Calculated properties

At the MS-B86bl level, a VBiO3(100) slab in Pnma (11.2 Å thin film) shows a maximum local spin moment of 1.940 Bohr magnetons. According to r²SCAN shifted to the HSE06 gap, Na4CoIr3S8 in R-3m has a long-wavelength index of refraction of 2.87, an electronic contribution to the dielectric constant of 8.23, a refractive index n (λ = 589 nm) of 3.25, a Δn (long-wavelength limit) of 0.539, a birefringence at a wavelength of 589 nm of 0.886 and a direct absorption onset at α = 1 μm⁻¹ of 1.73 eV.